Within r²SCAN+rVV10, Hg24Zn7RhSe32 (space group I-42m, tetragonal) is found to have a unit cell volume of 3480 Å³ and a number of formula units Z of 2.